Computed values

We ran r2SCAN meta-GGA on the inner-shell 2p electrons of Fe atoms in CrVO4-type iron phosphate (reference: LaFePO, in space group 129) and found that its initial state part of the shift is 1.41 eV.
When the O 1s core level of Y2VO5 (space group C2/c) (reference: IrO2, in space group 136) is calculated with r2SCAN meta-GGA, the initial state part of the shift is -0.85 eV.